Computed values

Be2HgTe3 (I-4m2), H interstitial (H_i) by the study of a defect (r²SCAN, against HSE06's band edges) -> defect formation enthalpy at mid-gap EF under the growth conditions most favourable to the defect 1.41 eV
In3La5O (I4/mcm) by DFT (r2SCAN) -> La 5d orbital occupancy per atom 1.8, EF-referenced center of mass of the occupied La 5d partial DOS -1.78 eV, La 4f orbital occupancy per atom 0.1, EF-referenced center of mass of the occupied La 4f partial DOS -1.64 eV, In 5s orbital occupancy per atom 1.2, EF-referenced center of mass of the occupied In 5s partial DOS -5.20 eV